Simulation summary

We ran r²SCAN+rVV10 on Na2Cu2PuTe4 [C2/m] and found that its energy above the convex hull is 17 meV per atom, its E$_{coh}$ is 3.50 eV/atom, its density of states at the Fermi level is 0.36 per eV per atom, its unrenormalised electronic heat capacity coefficient is 7.56 mJ/(mol K²), its theoretical density is 6.39 g/cm3 and its formation energy per atom including spin-orbit coupling is -0.807 eV/atom.
When TlSiP [R3m] is calculated with PET-OMAD-S (machine-learned potential), the lowest optical-branch frequency at the BZ center (negative for an imaginary mode) is 30.15 1/cm, the α$_V$/3 (300 K) is 4.291 ppm/K, the basal-plane linear expansion coefficient α$_⊥$ at 300 K is -0.852 ppm/K, the linear thermal expansivity along c at 300 K is 14.58 ppm/K, the Grüneisen parameter at 300 K is 0.518 and the C$_p$ at 300 K is 66.93 J/(mol K).
When Ni3RuIr3 [P63/m] is calculated with DFT-r2SCAN, the energy above the convex hull is 70 meV per atom, the E$_{coh}$ is 5.90 eV/atom, the density of states at the Fermi level is 1.18 per eV per atom, the unrenormalised electronic heat capacity coefficient is 19.53 mJ/(mol K²), the theoretical density is 15.98 g/cm3 and the formation energy per atom including spin-orbit coupling is 0.034 eV/atom.
In experiments on NpRh3 (Pm-3m), the Sommerfeld coefficient is 95.2 mJ/(mol K²) (AuCu3 type). When NpRh$_3$ [Pm$\bar{3}$m] is calculated with DFT-r2SCAN, the energy above the convex hull is 0.0 meV per atom, the E$_{coh}$ is 5.73 eV/atom, the density of states at the Fermi level is 1.08 per eV per atom, the unrenormalised electronic heat capacity coefficient is 10.20 mJ/(mol K²), the theoretical density is 13.95 g/cm3 and the formation energy per atom including spin-orbit coupling is -0.581 eV/atom.